DFT (r2SCAN) run on Al2SrGe2 [P-3m1] (remark: may be too low, without LO-TO splitting) finished: ω_max = 334 cm⁻¹
DFT (r2SCAN) run on Ru2KP2 [I4/mmm] finished: electronic density of states at the Fermi level N(EF) = 0.43 per eV per atom
r2SCAN+rVV10 run on Rb2GaAlS4 [Fddd] finished: ΔE(VB1–VB2) = 0.00 eV
DFT (r2SCAN) run on Gd2SiO7C [P-1] finished: Néel transition temperature = 2.6 K, T_MFA = 5.1 K, paramagnetic Curie temperature θp = -5.1 K, magnon bandwidth W = 0.42 meV, spin-wave velocity vsw (maximum) = 0.15 km s⁻¹, minimum spin-wave velocity = 0.04 km s⁻¹
HSE06+SOC run on Sr2SnSeS3 [Ama2], electrons finished: thermoelectric power at room temperature and a carrier density of 1e+18 cm⁻³ = -377 μV/K, thermoelectric power at room temperature and a carrier density of 1e+19 cm⁻³ = -190 μV/K, thermoelectric power at room temperature and a carrier density of 1e+20 cm⁻³ = -63 μV/K, thermoelectric power at room temperature and a carrier density of 1e+21 cm⁻³ = -41 μV/K
r2SCAN+rVV10 run on TlH2SCl [Pmma] finished: in-plane me* = 0.29 m0, DOS effective mass md* of the conduction band = 0.41 m0, electron effective density of states (Nc) at room temperature = 6.6e+18 cm⁻³, spacing of the two lowest CBs = 0.37 eV, hole effective mass mp* = 0.56 m0, in-plane mh* = 0.41 m0
DFT (PBEsol) run on Sb2GaN2As [P3m1] finished: elastic stiffness c33 = 124.1 GPa, elastic stiffness c44 = 39.49 GPa, VRH Poisson's ratio = 0.351, polycrystalline longitudinal elastic wave velocity vl = 4.318 km s⁻¹, aggregate shear-wave velocity VS = 2.069 km s⁻¹, θD^el = 261.2 K
hybrid DFT (HSE06) run on ZB gallium monoarsenide, (Se_As + Zn_Ga) complex finished: complex binding energy (positive = bound) for EF at the VBM = 0.53 eV, complex binding energy (positive = bound) for EF at midgap = 0.53 eV, complex binding energy (positive = bound) for EF at the CBM = 0.53 eV, complex binding energy (positive = bound) for neutral defects = 1.88 eV
PET-OMAD-S (machine-learned potential) run on ordered AlP0.2As0.8 [R-3m] (remark: without LO-TO splitting) finished: highest optical phonon frequency at Γ = 316 cm⁻¹
r2SCAN+rVV10 run on C20H26MnN4O12S2 [P-1] finished: effective mass of electrons = 39.00 m0
PET-OMAD-S (machine-learned potential) run on CuPd2Ca2 [Immm] finished: lowest optical phonon frequency at Γ (imaginary shown as negative) = 81.34 cm⁻¹
hybrid DFT (HSE06) run on Ni2CoFe3(PO4)6 [R3] finished: theoretical bandgap Eg for a single spin orientation = 2.76 eV
DFT (r2SCAN) run on ZnRaH4 [Pnma] finished: energy above the convex hull = 0.0 meV per atom, E_coh = 2.46 eV per atom, density ρ = 5.41 g/cm^3, formation energy with SOC = -0.413 eV per atom
PET-OMat-S (machine-learned potential) run on Hg2SnGeAs4 [I-4] finished: ΔEf = 0.0 eV per atom
r2SCAN+rVV10 run on P4/mmm TiAl(001) on P-3m1 Ta2C(01-11) finished: interfacial work of separation = 4.26 J/m², shortest distance across the interface = 2.17 Å, V_CPD = 0.117 eV
r2SCAN+rVV10 run on IrBa5Br5 [C2/m] finished: energy above the convex hull = 37 meV per atom, E_coh = 4.15 eV per atom, density ρ = 4.83 g/cm^3, formation energy with SOC = -1.767 eV per atom